Calculated properties

r2SCAN predicts that 99Ru Mössbauer spectroscopy of SrRu₂Sn₂B (P4/mmm) has a Ru Mössbauer isomer shift with respect to ruthenium metal of -0.51 mm/s, a quadrupole coupling eQV_zz at the Ru site of 0.34 mm/s, a Ru-site Vzz of 4.41 ×10²¹ V/m² and a ηQ(Ru) of 0.51.
r2SCAN gives the 99Ru Mössbauer spectrum of AcRuOsSi2 (I-4m2) a Ru Mössbauer isomer shift with respect to ruthenium metal of -0.35 mm/s, a quadrupole coupling eQV_zz at the Ru site of 0.44 mm/s, a Ru-site Vzz of 5.70 ×10²¹ V/m² and a ηQ(Ru) of 0.00.
r2SCAN predicts that 99Ru Mössbauer spectroscopy of LiCdRuF₆ (P-31c) has a Ru Mössbauer isomer shift with respect to ruthenium metal of -0.76 mm/s, a quadrupole coupling eQV_zz at the Ru site of 1.49 mm/s, a Ru-site Vzz of 19.2 ×10²¹ V/m² and a ηQ(Ru) of 0.00.
r2SCAN gives 99Ru Mössbauer spectroscopy of La₂RuSi₂ (C2/m) a Ru Mössbauer isomer shift with respect to ruthenium metal of -0.29 mm/s and a quadrupole coupling eQV_zz at the Ru site of -0.26 mm/s.
r2SCAN predicts that 99Ru Mössbauer spectroscopy of SrRu₂B₂ (I4/mmm) has a Ru Mössbauer isomer shift with respect to ruthenium metal of -0.10 mm/s, a quadrupole coupling eQV_zz at the Ru site of 1.30 mm/s, a Ru-site Vzz of 16.8 ×10²¹ V/m² and a ηQ(Ru) of 0.00.